r2SCAN+rVV10 shifted to the HSE06 gap gives NaSr2SbBr8 in P2/m a refractive index for 589 nm light polarised at an angle of 34° to the a-axis of 2.04, a refractive index n for 589 nm light polarised at 35° to the c axis of 2.05 and a refractive index at 589 nm for light polarized along b of 2.07.
DFT-r2SCAN predicts that a self-trapped hole in BiSnSbO6 in P-31c (remark: no self-trapped carrier was found) has an E_ST of 0.00 eV.
DFT-PBEsol gives AuCs₃Ge₄ in Pmmn (biaxial ε_∥ = +2.4%, (001) plane) a m_e* of 0.92 m0.
HSE06 + SOC gives the interface of GaAs with Al₀.₄₃₇₅Ga₀.₅₆₂₅P₀.₈₇₅Sb₀.₁₂₅, coherently strained to (001)-oriented GaAs a conduction band lineup (Al₀.₄₃₇₅Ga₀.₅₆₂₅P₀.₈₇₅Sb₀.₁₂₅ measured from GaAs) of 0.016 eV, a valence band lineup (GaAs measured from Al₀.₄₃₇₅Ga₀.₅₆₂₅P₀.₈₇₅Sb₀.₁₂₅) of 0.275 eV, a calculated band gap E_g of GaAs of 1.304 eV and a calculated band gap E_g of Al₀.₄₃₇₅Ga₀.₅₆₂₅P₀.₈₇₅Sb₀.₁₂₅ of 1.595 eV.